First-principles data

1. Sr3TlBi2 in No. 71: r2SCAN+rVV10 Im ε_inter at ħω = 3 eV 10, Im ε_inter at ħω = 5 eV 6.1
2. La6Ga2ON in No. 225: r2SCAN+rVV10 Im ε_inter at ħω = 0.5 eV 12, Im ε_inter at ħω = 0.75 eV 26, Im ε_inter at ħω = 1 eV 28, Im ε_inter at ħω = 1.25 eV 26, Im ε_inter at ħω = 1.5 eV 37, Im ε_inter at ħω = 2 eV 18
3. Ca3Ag2Zn4 in No. 12: DFT (r2SCAN) Im ε_inter at ħω = 0.5 eV 74, Im ε_inter at ħω = 0.75 eV 30, Im ε_inter at ħω = 1 eV 21, Im ε_inter at ħω = 1.25 eV 18, Im ε_inter at ħω = 1.5 eV 15, Im ε_inter at ħω = 2 eV 6.5
4. Na3AuIn2 in No. 227: DFT (r2SCAN) Im ε_inter at ħω = 0.5 eV 66, Im ε_inter at ħω = 0.75 eV 48, Im ε_inter at ħω = 1 eV 46, Im ε_inter at ħω = 1.25 eV 25, Im ε_inter at ħω = 1.5 eV 21, Im ε_inter at ħω = 2 eV 13